Calculated properties

We ran r²SCAN on Ta$_{3}$Si (space group Pnma) and found that its mean Bader atomic volume of tantalum is 16.6 Å3 and its mean Bader atomic volume of silicon is 17.5 Å3.

When HfTi$_{5}$Ru$_{6}$ (space group Immm) is calculated with r²SCAN, the mean Bader atomic volume of hafnium is 12.2 Å3, the mean Bader atomic volume of titanium is 9.2 Å3 and the mean Bader atomic volume of ruthenium is 19.9 Å3.

We ran r²SCAN on Y$_{4}$Co$_{2}$InGe$_{4}$ (space group C2/m) and found that its mean Bader atomic volume of yttrium is 16.0 Å3, its mean Bader atomic volume of cobalt is 15.6 Å3, its mean Bader atomic volume of indium is 28.8 Å3 and its mean Bader atomic volume of germanium is 23.7 Å3.

We ran r2SCAN+rVV10 on Rb$_{3}$NaTl$_{2}$Cl$_{6}$ (space group C2/m) and found that its mean Bader atomic volume of rubidium is 28.2 Å3, its mean Bader atomic volume of sodium is 10.2 Å3, its mean Bader atomic volume of thallium is 32.4 Å3 and its mean Bader atomic volume of chlorine is 36.5 Å3.

We ran r²SCAN on Ag$_{7}$SnSe$_{6}$ (space group R3) and found that its mean Bader atomic volume of silver is 19.2 Å3, its mean Bader atomic volume of tin is 17.4 Å3 and its mean Bader atomic volume of selenium is 27.3 Å3.

We ran r²SCAN on Sr$_{2}$Al$_{3}$Ge (space group R$\bar{3}$m) and found that its mean Bader atomic volume of strontium is 19.2 Å3, its mean Bader atomic volume of aluminum is 22.8 Å3 and its mean Bader atomic volume of germanium is 30.7 Å3.

We ran r²SCAN on PdPtAuSn (space group I$\bar{4}$m2) and found that its mean Bader atomic volume of palladium is 15.8 Å3, its mean Bader atomic volume of platinum is 18.7 Å3, its mean Bader atomic volume of gold is 17.8 Å3 and its mean Bader atomic volume of tin is 15.3 Å3.

When Nb4FeP (space group P4/mcc) is calculated with r²SCAN, the mean Bader atomic volume of niobium is 16.0 Å3, the mean Bader atomic volume of iron is 14.7 Å3 and the mean Bader atomic volume of phosphorus is 16.2 Å3.

We ran r2SCAN+U on AlCrTaO$_{6}$ (space group P4$_{2}$nm) and found that its mean Bader atomic volume of aluminum is 3.2 Å3, its mean Bader atomic volume of chromium is 6.8 Å3, its mean Bader atomic volume of tantalum is 8.8 Å3 and its mean Bader atomic volume of oxygen is 11.9 Å3.

When V$_{5}$Cr$_{4}$Zn (space group P4/mmm) is calculated with r²SCAN, the mean Bader atomic volume of vanadium is 11.6 Å3, the mean Bader atomic volume of chromium is 14.0 Å3 and the mean Bader atomic volume of zinc is 15.6 Å3.

We ran r²SCAN on Ta$_{5}$Ru (space group P4/mmm) and found that its mean Bader atomic volume of tantalum is 16.8 Å3 and its mean Bader atomic volume of ruthenium is 19.1 Å3.

When Rb2Mg3GeAs4 (space group C222) is calculated with r2SCAN+rVV10, the mean Bader atomic volume of rubidium is 29.4 Å3, the mean Bader atomic volume of magnesium is 6.7 Å3, the mean Bader atomic volume of germanium is 19.6 Å3 and the mean Bader atomic volume of arsenic is 42.6 Å3.